Within BEEF-vdW, Ni<sub>8</sub>AgAu in P2/m (remark: another spin order may be lower) is found to have a net moment of 4.92 μB/formula unit.
Within DFT (r2SCAN), Au<sub>8</sub>GeAs<sub>15</sub> in P1 is found to have a total magnetic moment of 0.00 μB/formula unit.
Within revTPSS, cuprous chromite in R-3m (remark: not the ground state) is found to have a total spin moment per formula unit of 3.0 μB.
Within hybrid DFT (HSE06), LiLuW2O8 in C2/c is found to have a magnetic moment per formula unit of 0.00 μB.
Within DFT (r2SCAN), NaHf4P5 in P63/mmc is found to have a total spin moment of 0.00 μB/formula unit.
Within DFT-PBEsol, vanadium dioxide(B) is found to have a total magnetic moment per formula unit of 1.00 μB.
Cs<sub>2</sub>MnSn<sub>3</sub>O<sub>8</sub> in R3m was studied in hybrid DFT (HSE06), where its total magnetic moment per formula unit equals 0.00 μB.
ZrNb3FeN5 in Imm2 was studied in TM (remark: another spin order may be lower), where its net magnetic moment equals 2.44 μB per formula unit.